Simulation summary

crystal  symmetry  method  energy of the lowest competing structure found in a search relative to this crystal [meV atom⁻¹]
tetragonal Ho2Cr2O7  I41/a, #88  a search for other structures (r2SCAN+U, from learned potentials' guesses)  -4